With r²SCAN+rVV10, we obtain for monoclinic AsSF [P2_1/m] a S quadrupolar coupling magnitude of 31.1 MHz, a highest-frequency S NQR line of 16.0 MHz, a V_zz at the F nucleus of 16.7 ×10²¹ V/m² and an EFG asymmetry (F) of 0.04.